Task: estimate the PBEsol result for Ta2VIr3Rh3Co3 (P-1).
Answer: longitudinal speed of sound in a polycrystal 5.919 km/s, transverse speed of sound in a polycrystal 3.394 km/s and elastic Debye temperature 474.5 K

Q: What does PET-OMat-S (machine-learned potential) give for NbOsP (F-43m, cubic)?
A: The longitudinal speed of sound in a polycrystal is 5.453 km/s, the transverse speed of sound in a polycrystal is 2.626 km/s and the elastic Debye temperature is 340.1 K.

Q: What does PBEsol give for Ir4Pd2InGa5 (I4/mmm)?
A: The longitudinal speed of sound in a polycrystal is 4.499 km/s, the transverse speed of sound in a polycrystal is 2.065 km/s and the elastic Debye temperature is 284.2 K.

Task: estimate the PBEsol result for CoPd4In (Cmmm).
Answer: longitudinal speed of sound in a polycrystal 4.792 km/s, transverse speed of sound in a polycrystal 2.306 km/s and elastic Debye temperature 315.2 K